cubic PtZrGe in F-43m by AM05 → directionally averaged hole effective mass (harmonic mean) 0.388 m₀
Sr2MnZnO2Se2 in Cm by r²SCAN (remark: doubtful) → directionally averaged hole effective mass (harmonic mean) 1.137 m₀
hexagonal BI3 in P6_3/m by r2SCAN+D3(BJ) (remark: doubtful) → directionally averaged hole effective mass (harmonic mean) 1.699 m₀
In4SiS4 in Cc, +2% uniaxial strain along [010] by GGA-PBEsol → directionally averaged hole effective mass (harmonic mean) 0.294 m₀, energy relative to the unstrained structure 0.745 meV per atom, σ_uniaxial (tensile > 0) 0.513 GPa